Within r2SCAN, Cd₂HgMgO₄ in Cmmm, #65 is found to have a volume of the conventional unit cell of 199.7 Å³ and a number of formula units Z of 2. C₂GaNb₄ in P6₃/mmc, #194 was studied in r2SCAN, where its volume of the conventional unit cell (14 atoms) equals 200.1 Å³. dibismuth tritelluride in R3̄m, #166 was studied in GFN1-xTB (tight binding), where its unit cell volume (hexagonal axes, Z = 3) equals 454.4 Å³. Within r2SCAN, Ca₆Na₂O₇ in P3̄m1, #164 is found to have a volume of the unit cell (Z = 1) of 220.5 Å³.